Compound	Symmetry	System	Functional	Remark	Result
I2 Nd1 Np1 O2	P4mm	-	HSE06	4f levels left out	calculated lowest direct bandgap 3.19 eV
Ca1 F1 H1 O1	Pmn2_1	-	r2SCAN	-	formation energy relative to the convex hull 17 meV atom⁻¹; E_coh per atom 4.87 eV per atom; mass density 2.60 g/cm3
Hf2 Ir3 V1	R-3m	-	r2SCAN	-	ρλ figure of merit along the worst transport axis 13.4 ×10⁻¹⁶ Ω m²
Ge1 O6 Sb1 Sc1	P4_2nm	-	r2SCAN	-	electron effective mass in the ab plane 0.39 m0; c-axis electron effective mass 0.37 m0
TlClO3	R3m	holes	HSE06+SOC	-	thermoelectric power (TEP) at 600 K with doping of 1e+18 per cubic centimetre 804 μV K⁻¹; thermoelectric power (TEP) at 600 K with doping of 1e+19 per cubic centimetre 606 μV K⁻¹; thermoelectric power (TEP) at 600 K with doping of 1e+20 per cubic centimetre 409 μV K⁻¹; thermoelectric power (TEP) at 600 K with doping of 1e+21 per cubic centimetre 219 μV K⁻¹
Ga5 Ir6 Sc1	Immm	193Ir Mössbauer spectrum	r2SCAN	-	average isomer shift relative to Ir metal -1.02 mm/s
In2 Ir1 La1	Cmcm	(001) slab, 16.3 Å film	rev-vdW-DF2	doubtful: it includes the strain energy of another functional's geometry	specific surface energy 1.18 J m⁻²
Al2 O6 W1	P-31m	-	r2SCAN	-	vib. free energy (50 K) 85 meV atom⁻¹; vib. free energy (100 K) 85 meV atom⁻¹; vib. free energy (200 K) 81 meV atom⁻¹; vib. free energy (298 K) 71 meV atom⁻¹; vib. free energy (600 K) 9 meV atom⁻¹; vib. free energy (1000 K) -127 meV atom⁻¹